DFT results

We ran r2SCAN on hcp Rh and found that its unit cell volume (2 atoms) is 27.54 Å³.
When W3Ta5N6 (C2/m) is calculated with PET-OMat-S (machine-learned potential), the unit cell volume (Z = 2) is 324.9 Å³.
We ran r2SCAN on TaIr (Pm-3m) and found that its cell volume is 32.68 Å³ and its number of atoms in the cell is 2.
When BeCdSSe (Pmn21) is calculated with PET-OMat-S (machine-learned potential), the unit-cell volume (Z = 2) is 170.3 Å³.